Computed values

r2SCAN+U predicts that Mn<sub>2</sub>Lu<sub>2</sub>O<sub>5</sub> in P-3m1 has a unit cell volume (Z = 1) of 114.6 Å³.
r2SCAN meta-GGA predicts that Rh<sub>2</sub>MgCaO<sub>2</sub> in Fmmm has a unit cell volume (Z = 8) of 684.9 Å³.
MACE-MPA-0+D3(BJ) (machine-learned potential) predicts that BiTlNa<sub>2</sub>I<sub>4</sub>Br<sub>2</sub> in P1 has a unit cell volume of 383.6 Å³ and a number of formula units Z of 1.
r2SCAN meta-GGA gives Hf2Mn3Ni in R-3m a unit cell volume (hexagonal axes) of 278.5 Å³ and a number of atoms in the cell of 18.
PET-MAD-S 1.6 (machine-learned potential) predicts that α-B in R-3m has a unit cell volume (hexagonal axes) of 256.8 Å³, a number of atoms in the cell of 36 and a volume per atom of 7.134 Å³.
PBE+U predicts that V<sub>2</sub>LiNa<sub>3</sub>O<sub>6</sub> in C2/c has a unit cell volume of 519.8 Å³ and a number of formula units Z of 4.
r2SCAN meta-GGA gives Ga<sub>3</sub>Ni<sub>4</sub>Ge in R3 a unit cell volume (hexagonal axes, Z = 3) of 295.1 Å³.
r2SCAN+U gives alpha-LiVO<sub>5</sub>P a unit cell volume (32 atoms) of 338.9 Å³.
PBE+D3(BJ) predicts that 1T-PtSe<sub>2</sub> in P-3m1 has a unit cell volume (3 atoms) of 59.10 Å³ and a volume per atom of 19.70 Å³.
SevenNet-l3i5+D3(BJ) (machine-learned potential) gives Ga<sub>6</sub>In<sub>2</sub>Te<sub>3</sub>Se<sub>5</sub> in P3m1 a unit cell volume of 449.2 Å³, a number of atoms in the cell of 16 and a volume per atom of 28.07 Å³.
r2SCAN meta-GGA predicts that RbNa2BO3 in Pmmn has a unit cell volume (14 atoms) of 190.5 Å³.
r2SCAN-L gives Ti<sub>6</sub>SiAs in Pm-3 a unit cell volume of 124.8 Å³ and a number of formula units Z of 1.
r2SCAN+rVV10 predicts that SrLi<sub>2</sub>GeTe<sub>4</sub> in I-42m has a unit cell volume (16 atoms) of 481.6 Å³.
OFR2 predicts that ZrSi<sub>2</sub>O<sub>6</sub> in P-31m has a unit cell volume (9 atoms) of 85.12 Å³.
MACE-MPA-0+D3(BJ) (machine-learned potential) predicts that NbLaO<sub>4</sub> in P-4m2 has a unit cell volume of 74.61 Å³ and a number of atoms in the cell of 6.
SevenNet-0 (machine-learned potential) gives NiMnGe in Cmcm a unit cell volume of 151.1 Å³ and a number of formula units Z of 4.